DFT results

compound	space group	functional	remark	starting DFT (r2SCAN) gap for G0W0 [eV]
Cu2TbAg6K5F32	C2	derived from DFT (r²SCAN)	4f levels left out	1.88